Computed values

hexagonal Cs2Rb4BiSb (space group P-6m2) was studied in r²SCAN+rVV10, where its enthalpy of formation equals -0.48 eV per atom.
monoclinic CsH2PO3 (space group P2_1/c) was studied in DFT-r2SCAN, where its enthalpy of formation equals -1.75 eV per atom.
Within r²SCAN+rVV10, K6H4O (space group R-3c) is found to have an enthalpy of formation of -0.51 eV per atom.
hexagonal BaAuBi (space group P-6m2) was studied in r²SCAN+rVV10, where its enthalpy of formation equals -0.89 eV per atom.
orthorhombic HfZr2N4 (space group Cmcm) was studied in DFT-HSE06, where its enthalpy of formation equals -1.65 eV per atom.
Within HSEsol, monoclinic B2S3 (space group P21/c) is found to have an enthalpy of formation of -0.45 eV per atom. In the lab, it shows a formation enthalpy of -60.3 kcal/mol, or -0.523 eV/atom (298.15 K, crystalline).
Within DFT-r2SCAN, Ca5AuZn2 (space group I4/mcm) is found to have an enthalpy of formation of -0.36 eV per atom.
Within DFT-PBEsol, B1 SiC is found to have an enthalpy of formation of 0.38 eV per atom. Measurements on SiC (phase not stated) find a formation enthalpy of -66.98 kJ/mol (298 K).